* Zr2PtS3Se3 in P3m1: HSE06+D3(BJ) conventional cell volume 190.6 Å³, number of formula units Z 1
* NaLi2UCl6 in R3: r2SCAN+U volume of the conventional unit cell (hexagonal axes) 718.5 Å³, number of atoms in the cell 30
* Cd2HgSe2Te in P3m1: SCAN cell volume 183.4 Å³, number of formula units Z 1
* TlInBr4 in P2/c: r2SCAN+rVV10 cell volume V 841.4 Å³, number of formula units Z 4
* Y$_3$Au$_2$ in Cmmm, orthorhombic: PBEsol unit-cell volume (10 atoms) 256.5 Å³
* CuNi(TeO3)2 in P21/c: r2SCAN volume of the unit cell 237.6 Å³, number of formula units Z 2, volume per atom 11.88 Å³
* Au$_2$AgIn in C2/m, monoclinic: BEEF-vdW cell volume 157.7 Å³, number of atoms in the cell 8
* cubic Rb2SiF6 in Fm-3m: PET-OMAD-S (machine-learned potential) unit cell volume 599.1 Å³, number of formula units Z 4, volume per atom 16.64 Å³
* Al$_2$STe$_2$ in Imm2, orthorhombic: OFR2 cell volume 285.3 Å³, number of atoms in the cell 10
* Li$_2$GeSiS$_4$ in Fmm2, orthorhombic: r2SCAN conventional cell volume 647.8 Å³, number of atoms in the cell 32
* Sm$_3$TmO$_6$ in Ia-3, cubic: r2SCAN+rVV10 cell volume V (80 atoms) 1247 Å³
* YPt$_2$Si$_2$ in I4/mmm, tetragonal: HSE06 cell volume V (10 atoms) 170.3 Å³, volume per atom 17.03 Å³
* Ta$_3$FeB$_3$ in Cmcm, orthorhombic: r2SCAN volume of the conventional unit cell 313.0 Å³, number of atoms in the cell 28
* Bi$_4$O$_4$TeS in Cmmm, orthorhombic: r2SCAN cell volume V 383.0 Å³, number of atoms in the cell 20
* La$_2$RhIn$_8$ in P4/mmm, tetragonal: PBEsol volume of the conventional unit cell (Z = 1) 268.5 Å³
* LuCuHgAs$_2$ in P3m1, trigonal: PBEsol unit cell volume 106.7 Å³, number of formula units Z 1